crystal  space group  system  functional  remark  result
orthorhombic GaMg2Si  Amm2, #38  -  PBEsol  -  softest optical mode frequency at q = 0 (negative if unstable) 122.8 cm-1; λ 0.357; mean free path of electrons at room temperature 14.38 nm
K3Ag2PdF9  P-3m1  -  r²SCAN  -  mean Bader effective charge QB of K 0.91 e; mean Bader effective charge QB of Ag 1.02 e; mean Bader effective charge QB of Pd 1.58 e; mean Bader effective charge QB of F -0.71 e
In2O3  Pbcn  -  r²SCAN  -  low-frequency dielectric constant 13.5
tetragonal O8SiZr3  I-42m, #121  zirconium self-interstitial  r²SCAN with HSE06 band edges  further charges may be stable  number of unpaired electrons in the +5 charge state 1; number of unpaired electrons in the +4 charge state 0.00; number of unpaired electrons in the +2 charge state 0.00; number of unpaired electrons in the +1 charge state 1; number of unpaired electrons in the 0 charge state 0.00
Cr(100) on KO(010)  -  -  r²SCAN+rVV10  this method failed a lab check: work of separation  ideal work of separation 0.54 J m⁻²
cubic Fe4MgP12  Im-3, #204  -  r²SCAN  -  NN Fe–P separation 2.24 Å; NN Mg–P separation 2.96 Å
tetragonal Ag2CoO2S2Sr2  I4/mmm, #139  -  MACE-MPA-0 (machine-learned potential)  -  B0 57 GPa
BaHfV2O8  P-3m1  (0001) surface, ending in half a plane of Ba over O, from the bulk band edges  HSE06  -  surface ionization potential (IP) 6.58 eV